According to PET-OMAD-S (machine-learned potential), ordered Mg$_{0.25}$Hg$_{0.25}$Zn$_{0.375}$Cd$_{0.125}$S (Pm, #6) has a conventional cell volume of 354.0 Å³, a number of atoms in the cell of 16 and a volume per atom of 22.13 Å³.
According to r²SCAN, Li5 S5 U1 (C2/m, #12) has a volume of the conventional unit cell (Z = 2) of 440.9 Å³ and a volume per atom of 20.04 Å³.
At the MACE-MPA-0 (machine-learned potential) level, ordered Mg$_{0.75}$Zn$_{0.25}$S$_{0.5}$Te$_{0.5}$ (C2, #5) shows a conventional cell volume (16 atoms) of 439.2 Å³.
At the PET-OMat-S+D3(BJ) (machine-learned potential) level, In4P2AsSb (Pm) shows a volume of the conventional unit cell (8 atoms) of 228.8 Å³.
At the DFT-LDA level, KCa2InCl6 (R3) shows a conventional cell volume (hexagonal axes) of 813.3 Å³, a number of atoms in the cell of 30 and a volume per atom of 27.11 Å³.
At the MACE-MPA-0 (machine-learned potential) level, B2 Cl1 La1 O4 (P-1, #2) shows a cell volume V (16 atoms) of 224.7 Å³.
According to r²SCAN, B2 Eu1 O6 Zr1 (P-31c, #163) has a cell volume V (20 atoms) of 244.8 Å³ and a volume per atom of 12.24 Å³.
According to PET-OMAD-S (machine-learned potential), Hf1 O4 W1 (Cmmm, #65) has a cell volume V of 141.8 Å³ and a number of atoms in the cell of 12.
According to PET-OMAD-S (machine-learned potential), Ge4 Hf2 Ti3 (P2$_1$/c, #14) has a cell volume of 295.7 Å³, a number of formula units Z of 2 and a volume per atom of 16.43 Å³.
According to PBE+D4, ordered In$_{0.75}$Al$_{0.25}$P$_{0.25}$Sb$_{0.75}$ (R3m, #160) has a unit cell volume (hexagonal axes, 24 atoms) of 594.9 Å³ and a volume per atom of 24.79 Å³.
At the HSE level, Mo5 Ta3 (P4/mmm, #123) shows a cell volume (Z = 1) of 130.1 Å³.
According to HSE, Ag2 Ge1 S3 (Cmc2$_1$, #36) has a unit cell volume (Z = 4) of 542.9 Å³.
According to r²SCAN, Fe1 Ir1 Mn2 Os2 (C2/m, #12) has a conventional cell volume of 317.0 Å³ and a number of formula units Z of 4.
At the MACE-MPA-0 (machine-learned potential) level, As2 Ba1 Sb2 Sr3 Zn2 (Pm, #6) shows a cell volume of 327.2 Å³ and a number of formula units Z of 1.
At the HSE level, B4 Os3 Ru1 (P-6m2, #187) shows a conventional cell volume (Z = 1) of 80.80 Å³.
According to WC, Ga2 Mn1 Ni1 (P4/mmm, #123) has a conventional cell volume (4 atoms) of 49.74 Å³.
According to r²SCAN, Ta2RhZn (P4/nmm) has a unit cell volume of 126.4 Å³ and a number of atoms in the cell of 8.
At the LAK level, Mo1 Ta1 W2 (F-43m, #216) shows a unit cell volume (Z = 4) of 267.8 Å³ and a volume per atom of 16.74 Å³.
According to r²SCAN, La3 O3 Se1 (R-3, #148) has a unit cell volume (hexagonal axes, 42 atoms) of 919.0 Å³ and a volume per atom of 21.88 Å³.
According to GGA-PBEsol, Bi1 Co4 In4 Sb3 (P-43m, #215) has a unit cell volume (Z = 1) of 233.5 Å³.
At the GGA-PBEsol level, Ag3 Ir2 (R-3m, #166) shows a cell volume V (hexagonal axes, 15 atoms) of 230.2 Å³ and a volume per atom of 15.35 Å³.
According to HSE, Fe1 Li1 O6 Sn2 (C2/c, #15) (remark: not the ground state) has a cell volume of 483.9 Å³ and a number of atoms in the cell of 40.
At the r²SCAN level, Pb2SnCdTe4 (R-3m) shows a unit cell volume (hexagonal axes, 24 atoms) of 779.5 Å³ and a volume per atom of 32.48 Å³.
According to r²SCAN, HoCo5P3 (Pnma) has a unit cell volume of 429.8 Å³, a number of formula units Z of 4 and a volume per atom of 11.94 Å³.
According to r²SCAN, Ag1 Al4 Cu3 O8 (R-3m, #166) has a volume of the conventional unit cell (hexagonal axes) of 488.2 Å³ and a number of atoms in the cell of 48.
At the r²SCAN level, AgNaSn2Cl6 (R3) shows a cell volume V (hexagonal axes, Z = 3) of 886.2 Å³.
At the HSE level, La1 O6 Pt1 Sb1 (P-31c, #163) shows a unit cell volume (18 atoms) of 249.2 Å³.
According to r²SCAN, CuSiF6 (P-31c) has a unit cell volume (Z = 2) of 167.7 Å³.
According to PET-OMAD-S (machine-learned potential), C1 Ca2 La1 P1 (P4mm, #99) has a cell volume of 122.5 Å³ and a number of atoms in the cell of 5.
According to r²SCAN, Cu1 Mn3 Pt4 (Pmmm, #47) has a conventional cell volume of 115.2 Å³ and a number of atoms in the cell of 8.
At the r2SCAN+rVV10 level, B2 Cs2 O6 Zr1 (R-3m, #166) shows a cell volume (hexagonal axes) of 505.6 Å³ and a number of atoms in the cell of 33.
At the r²SCAN level, Al1 Cd11 Fe2 (Cm, #8) shows a unit cell volume (Z = 2) of 563.2 Å³ and a volume per atom of 20.11 Å³.